Computed values

compound & symmetry & method & result \\
\hline
Ba$_2$BiRuO$_6$ & P6$_3$/mmc, #194 & DFT (r2SCAN) & Ru-site μ$_{spin}$ magnitude (incl. SOC) 1.39 Bohr magnetons \\
Sc$_3$Co$_2$RuSn$_3$ & P-62m, #189 & DFT (r2SCAN) & Co-site μ$_{spin}$ magnitude (incl. SOC) 1.28 Bohr magnetons \\
CsOsF$_6$ (caesium hexafluoroosmate(V)) & R-3, #148 & DFT (r2SCAN) & Os-site μ$_{spin}$ magnitude (incl. SOC) 1.37 Bohr magnetons \\
Rb$_3$PbCr$_2$Cl$_9$ & C2, #5 & r2SCAN+U+rVV10 & Cr-site μ$_{spin}$ magnitude (incl. SOC) 3.44 Bohr magnetons; net spin magnetic moment including spin–orbit interaction 7.99 μB per formula unit \\
Li$_2$Tl$_2$NpSe$_4$ & C2/m, #12 & r2SCAN+rVV10 & Np-site μ$_{spin}$ magnitude (incl. SOC) 2.89 Bohr magnetons \\
KNpVBr$_6$ & P-31c, #163 & r2SCAN+U & Np-site μ$_{spin}$ magnitude (incl. SOC) 3.65 Bohr magnetons; V-site μ$_{spin}$ magnitude (incl. SOC) 2.61 Bohr magnetons; net spin magnetic moment including spin–orbit interaction 6.88 μB per formula unit \\
Cs2K3PuO6 & C2/m & DFT (r2SCAN) & Pu-site μ$_{spin}$ magnitude (incl. SOC) 1.10 Bohr magnetons; net spin magnetic moment including spin–orbit interaction 0.96 μB per formula unit \\
Na$_3$Pb$_2$TcO$_6$ & C2/m, #12 & DFT (r2SCAN) & Tc-site μ$_{spin}$ magnitude (incl. SOC) 1.29 Bohr magnetons; net spin magnetic moment including spin–orbit interaction 1.98 μB per formula unit \\
Fr$_3$Cm(PO$_4$)$_2$ & P-3m1, #164 & DFT (r2SCAN) & Cm spin moment magnitude (with SOC) 6.26 Bohr magnetons \\
Fe$_2$HfAl & Fm-3m, #225 & DFT (r2SCAN) & Fe-site μ$_{spin}$ magnitude (incl. SOC) 2.21 Bohr magnetons \\
MnU₂C₃ & No. 71 & DFT (r2SCAN) & U-site μ$_{spin}$ magnitude (incl. SOC) 0.86 Bohr magnetons; Mn-site μ$_{spin}$ magnitude (incl. SOC) 2.25 Bohr magnetons \\
UNi$_5$Si$_3$ & Pnma, #62 & DFT (r2SCAN) & U-site μ$_{spin}$ magnitude (incl. SOC) 1.76 Bohr magnetons \\
Cr$_3$TeI$_7$ & P3m1, #156 & r2SCAN+U+rVV10 & Cr-site μ$_{spin}$ magnitude (incl. SOC) 3.29 Bohr magnetons; Te-site μ$_{spin}$ magnitude (incl. SOC) 0.33 Bohr magnetons; net spin magnetic moment including spin–orbit interaction 9.07 μB per formula unit \\
RbNpMoO$_6$ & C2/m, #12 & DFT (r2SCAN) & Mo-site μ$_{spin}$ magnitude (incl. SOC) 0.14 Bohr magnetons; net spin magnetic moment including spin–orbit interaction 1.78 μB per formula unit \\
Sr$_2$PbMnO$_6$ & P2$_1$/c, #14 & r2SCAN+U & Mn-site μ$_{spin}$ magnitude (incl. SOC) 2.68 Bohr magnetons; net spin magnetic moment including spin–orbit interaction 3.00 μB per formula unit \\
TaV$_2$InC$_2$ & P6$_3$/mmc, #194 & DFT (r2SCAN) & V-site μ$_{spin}$ magnitude (incl. SOC) 0.60 Bohr magnetons \\